Calculations on La$_{2}$Ag$_{2}$ZnHgGa$_{4}$ (C222, No. 21) with PET-OMat-S (machine-learned potential) yield a volume of the conventional unit cell (20 atoms) of 430.6 Å³.
Calculations on SiC (C2, No. 5) with GFN1-xTB (tight binding) yield a volume of the conventional unit cell of 138.0 Å³ and a number of atoms in the cell of 12.
With AM05, we obtain for Zn$_{4}$SSe$_{2}$Te (R3m, No. 160) a volume of the conventional unit cell (hexagonal axes) of 554.8 Å³ and a number of formula units Z of 3.
Calculations on CaMgSn2Al (I-4m2) with optB88-vdW yield a volume of the conventional unit cell of 265.8 Å³, a number of atoms in the cell of 10 and a volume per atom of 26.58 Å³.
Calculations on TiGeO$_{4}$ (P2$_{1}$/c, No. 14) with PET-MAD-S 1.6+D3(BJ) (machine-learned potential) yield a volume of the conventional unit cell (Z = 2) of 117.3 Å³.
Calculations on BaCaZn$_{2}$Ag$_{2}$ (P$\bar{3}$m1, No. 164) with r2SCAN+SOC yield a volume of the conventional unit cell of 152.8 Å³ and a number of atoms in the cell of 6.
With DFT-PBE, we obtain for YF$_{3}$ (Pm$\bar{3}$m, No. 221) a volume of the conventional unit cell (4 atoms) of 83.79 Å³.
With DFT-r2SCAN, we obtain for Si$_{13}$C (I$\bar{4}$m2, No. 119) a volume of the conventional unit cell of 518.9 Å³ and a number of formula units Z of 2.
With DFT-r2SCAN, we obtain for Cs$_{2}$YScO$_{4}$ (P$\bar{3}$m1, No. 164) a volume of the conventional unit cell of 139.2 Å³ and a number of formula units Z of 1.
Calculations on FeSeO$_{4}$ (Pmn2$_{1}$, No. 31) with DFT-PBEsol (remark: not the ground state) yield a volume of the conventional unit cell (12 atoms) of 139.4 Å³.
With PET-OMat-S (machine-learned potential), we obtain for HfZr2Nb2N5 (Immm) a volume of the conventional unit cell of 232.1 Å³, a number of atoms in the cell of 20 and a volume per atom of 11.61 Å³.
Calculations on Al$_{3}$InTe$_{4}$ (I$\bar{4}$2m, No. 121) with HISS yield a volume of the conventional unit cell of 470.5 Å³ and a number of atoms in the cell of 16.
Calculations on KAuF4 (Pm-3m) with DFT-r2SCAN yield a volume of the conventional unit cell (Z = 3) of 421.7 Å³.
With DFT-HSE06, we obtain for LiTcO4 (Cmcm) a volume of the conventional unit cell of 328.0 Å³, a number of atoms in the cell of 24 and a volume per atom of 13.67 Å³.
Calculations on MgBe4SSe4 (I-4m2) with DFT-PBEsol yield a volume of the conventional unit cell of 357.6 Å³ and a number of atoms in the cell of 20.
With DFT-r2SCAN, we obtain for Ag$_{12}$Sn$_{2}$BiSb (I4/mmm, No. 139) a volume of the conventional unit cell of 619.1 Å³ and a number of formula units Z of 2.
Calculations on MnCo$_{7}$O$_{12}$ (P$\bar{1}$, No. 2) with PBE+U yield a volume of the conventional unit cell of 180.0 Å³ and a number of atoms in the cell of 20.
With DFT-PBE, we obtain for HfNb₂O₈W (Pmmm, No. 47) a volume of the conventional unit cell of 146.7 Å³ and a number of atoms in the cell of 12.
Calculations on NbSe$_{2}$ (I4$_{1}$/amd, No. 141) with DFT-PBEsol yield a volume of the conventional unit cell of 251.7 Å³ and a number of formula units Z of 4.
With DFT-PBE, we obtain for RuPbGeTaO$_{6}$ (F$\bar{4}$3m, No. 216) a volume of the conventional unit cell of 509.1 Å³ and a number of atoms in the cell of 40.
Calculations on RbWF$_{6}$ (R$\bar{3}$, No. 148) with DFT-HSE06 yield a volume of the conventional unit cell (hexagonal axes, Z = 3) of 424.8 Å³ and a volume per atom of 17.70 Å³.
Calculations on Zr$_{3}$TiHf$_{2}$Ge$_{4}$ (Amm2, No. 38) with DFT-HSE06 yield a volume of the conventional unit cell (20 atoms) of 372.4 Å³ and a volume per atom of 18.62 Å³.
With r2SCAN+rVV10, we obtain for Ga$_{2}$O(CN$_{2}$)$_{2}$ (Cm, No. 8) a volume of the conventional unit cell (18 atoms) of 254.5 Å³.
With DFT-r2SCAN, we obtain for LaYCo (Cm, No. 8) a volume of the conventional unit cell of 321.7 Å³, a number of formula units Z of 4 and a volume per atom of 26.81 Å³.
Calculations on InGaAl₈As₈Sb₂ (Pm, #6) with LAK yield a volume of the conventional unit cell of 511.3 Å³ and a number of formula units Z of 1.
Calculations on BiGaHf$_{2}$O$_{8}$ (P2, No. 3) with DFT-r2SCAN yield a volume of the conventional unit cell of 143.2 Å³ and a number of formula units Z of 1.
Calculations on cubic SrTiO$_{3}$ (Pm$\bar{3}$m, No. 221) with r2SCAN+U+rVV10 yield a volume of the conventional unit cell of 59.35 Å³, a number of formula units Z of 1 and a volume per atom of 11.87 Å³.
Calculations on ZrNbMo$_{2}$Si$_{4}$ (Pmmm, No. 47) with DFT-PBEsol yield a volume of the conventional unit cell (8 atoms) of 122.1 Å³.
Calculations on W4Nb (R-3m) with DFT-PBEsol yield a volume of the conventional unit cell (hexagonal axes) of 239.8 Å³ and a number of formula units Z of 3.
With vdW-DF2, we obtain for Sn$_{2}$Cd$_{2}$STe$_{2}$Se (Pm, No. 6) a volume of the conventional unit cell of 262.0 Å³ and a number of formula units Z of 1.
Calculations on RbYGeS$_{4}$ (P2$_{1}$/m, No. 11) with r2SCAN+rVV10 yield a volume of the conventional unit cell of 360.5 Å³ and a number of atoms in the cell of 14.
With PET-OMat-S (machine-learned potential), we obtain for Ti$_{3}$Co$_{3}$Cu$_{4}$ (P3m1, No. 156) a volume of the conventional unit cell (Z = 1) of 129.1 Å³.